Q: What does r2SCAN meta-GGA give for Mn4VN5 (space group P63/mmc)?
A: The total magnetic moment is 0.00 μB/formula unit.

Q: What does r2SCAN meta-GGA give for Mn2Ir3Pd2 (space group I4/mmm)?
A: The total magnetic moment is 0.00 μB/formula unit.

Q: What does r2SCANh give for PtSi39 (space group I-4)?
A: The total magnetic moment is 0.00 μB/formula unit.

Task: estimate the r2SCAN meta-GGA result for Re5Al3 (space group P4/mmm) (remark: the magnetic order is undecided).
Answer: total magnetic moment 0.77 μB/formula unit

Task: estimate the PBEsol+SOC result for Mn2Pb (space group P63/mmc) (remark: another spin order may be lower).
Answer: total magnetic moment 6.15 μB/formula unit

Q: What does r2SCAN meta-GGA give for Au3Ti4N3 (space group R-3m)?
A: The total magnetic moment is 0.00 μB/formula unit.

Task: estimate the r2SCAN+D4 result for (POCl3)(Cl2)2 (space group Cm).
Answer: total magnetic moment 0.00 μB/formula unit

Q: What does r2SCAN+U+rVV10 give for CrVICl3 (space group C2/c)?
A: The total magnetic moment is 0.00 μB/formula unit.

Q: What does HSE06 hybrid DFT give for VSnS3Se (space group Ima2) (remark: doubtful: the run may have ended in a false, metastable or unconverged electronic or spin state; another spin order may be lower)?
A: The total magnetic moment is 1.3 μB/formula unit.

Task: estimate the r2SCAN+D4 result for AcOBr (space group P4/nmm).
Answer: total magnetic moment 0.00 μB/formula unit

Task: estimate the GGA-PBEsol result for B2 OsAl.
Answer: total magnetic moment 0.00 μB/formula unit

Task: estimate the r2SCAN meta-GGA result for Mg2TiO2(BO3) (space group Pbam).
Answer: total magnetic moment 0.00 μB/formula unit

Task: estimate the r2SCAN+rVV10 result for Cd3ZnBe2S6 (space group I-42d).
Answer: total magnetic moment 0.00 μB/formula unit

Task: estimate the r2SCAN meta-GGA result for Mn2FeRh (space group I-4m2).
Answer: total magnetic moment 3.26 μB/formula unit

Task: estimate the r2SCAN meta-GGA result for Na2SnV3O8 (space group Cc) (remark: another spin order may be lower).
Answer: total magnetic moment 5.00 μB/formula unit

Q: What does r2SCAN+rVV10 give for K6MgTe4 (space group P63mc)?
A: The total magnetic moment is 0.00 μB/formula unit.

Task: estimate the r2SCAN meta-GGA result for Mn2FeCoHfZrSi4 (space group P2) (remark: another spin order may be lower).
Answer: total magnetic moment 8.29 μB/formula unit

Task: estimate the r2SCAN+rVV10 result for Rb2MgPu2S6 (space group C2/m).
Answer: total magnetic moment 8.00 μB/formula unit

Q: What does HSE06 hybrid DFT give for AgCuF5 (space group P-1)?
A: The total magnetic moment is 0.00 μB/formula unit.

Task: estimate the r2SCAN meta-GGA result for CaLu2Pd3 (space group P4/mmm).
Answer: total magnetic moment 0.00 μB/formula unit

Task: estimate the r2SCAN meta-GGA result for SrSn3Se4 (space group Cmmm).
Answer: total magnetic moment 0.00 μB/formula unit

Task: estimate the r2SCAN meta-GGA result for CaTaN2 (space group Pnma).
Answer: total magnetic moment 0.00 μB/formula unit

Q: What does r2SCAN+rVV10 give for Li3Cd2Cl7 (space group P-1)?
A: The total magnetic moment is 0.00 μB/formula unit.

Q: What does r2SCAN meta-GGA give for Sc15Zr21B4C36 (space group Cm)?
A: The total magnetic moment is 0.00 μB/formula unit.